Simulation summary

At the r²SCAN+U (on a learned potential's structures, which DFT didn't relax again where its forces were small, with any size correction from that potential's own relaxations) level, Ba2Cu3O5 [Cmmm] (remark: here with no correction for the supercell's size) shows an oxygen vacancy migration energy for three-dimensional diffusion of 1.83 eV.